Calculated properties

formula, space group, method, g(E_F) [per eV per atom]
LaPt4Zn, Cmmm, r2SCAN meta-GGA, 0.42
monoclinic Sr2Co2P2N, "C2/m, no. 12", r2SCAN meta-GGA, 0.23
Ca2Ni3Cu4, Fmmm, r2SCAN meta-GGA, 0.45
tetragonal ScGeO, "P4/nmm, no. 129", r2SCAN meta-GGA, 0.18
tetragonal MgPd12Pt3, "P4/mmm, no. 123", r2SCAN meta-GGA, 1.43
La3YGe2C, Immm, r2SCAN meta-GGA, 0.16
MgNiGe, I4/mmm, r2SCAN meta-GGA, 0.55
SrCu3S3, R-3, r2SCAN meta-GGA, 0.59